r2SCAN+U gives α-MnMoO4-type VCrO4 (for T = 600 K) a cubic-to-harmonic force ratio in percent at classical thermal displacements of 19, a four-phonon percentage of the total scattering rate of heat-carrying phonons of 17 and a percent of lattice heat conduction due to interband phonon tunneling of 17. r2SCAN+U gives BaFe2(SeO3)4 [P2/c] (at 600 K) a cubic-to-harmonic force ratio in percent at classical thermal displacements of 23, a four-phonon percentage of the total scattering rate of heat-carrying phonons of 36 and a percent of lattice heat conduction due to interband phonon tunneling of 58. r2SCAN+U predicts that CoAsO4 [I41md] (at 600 K) has a cubic-to-harmonic force ratio in percent at classical thermal displacements of 15, a four-phonon percentage of the total scattering rate of heat-carrying phonons of 10 and a percent of lattice heat conduction due to interband phonon tunneling of 4. DFT-r2SCAN predicts that rhombohedral Cr8FeZn3S16 [R3m, rhombohedral] (for T = 600 K) has a cubic-to-harmonic force ratio in percent at classical thermal displacements of 24, a four-phonon percentage of the total scattering rate of heat-carrying phonons of 16 and a percent of lattice heat conduction due to interband phonon tunneling of 7.